| crystal | space group | theory | result |
|---|---|---|---|
| CaMgTe2 | R-3m | PET-OMAD-S (machine-learned potential) | lowest zone-centre optic mode frequency (negative when imaginary) 83.26 cm-1; direction-averaged CLTE at 300 K 13.59 ×10⁻⁶ K⁻¹; linear thermal expansivity normal to the c-axis at 300 K 3.423 ×10⁻⁶ K⁻¹; α<sub>c</sub> at 300 K 33.92 ×10⁻⁶ K⁻¹; Grüneisen constant γ at 300 K 1.337; Cp (300 K) 97.72 J/(mol K) |
| In<sub>2</sub>Al<sub>3</sub>Sb<sub>5</sub> | I-4m2 | PET-OMAD-S (machine-learned potential) | lowest zone-centre optic mode frequency (negative when imaginary) 38.29 cm-1; direction-averaged CLTE at 300 K -0.489 ×10⁻⁶ K⁻¹; Grüneisen constant γ at 300 K -0.054; Cp (300 K) 233.8 J/(mol K); third-law entropy at 298.15 K 385.5 J/(mol K) |
| InSc | P4/mmm | GGA-PBEsol | lowest zone-centre optic mode frequency (negative when imaginary) 163.9 cm-1; direction-averaged CLTE at 300 K 14.07 ×10⁻⁶ K⁻¹; linear thermal expansivity normal to the c-axis at 300 K 15.70 ×10⁻⁶ K⁻¹; α<sub>c</sub> at 300 K 10.80 ×10⁻⁶ K⁻¹; Grüneisen constant γ at 300 K 1.657; Cp (300 K) 50.08 J/(mol K) |
| Ag3TaSe2Te2 | Cmm2 | PET-OMAD-S (machine-learned potential) | lowest zone-centre optic mode frequency (negative when imaginary) 36.85 cm-1; direction-averaged CLTE at 300 K 16.71 ×10⁻⁶ K⁻¹; Grüneisen constant γ at 300 K 0.859; Cp (300 K) 194.88 J/(mol K); third-law entropy at 298.15 K 346.24 J/(mol K) |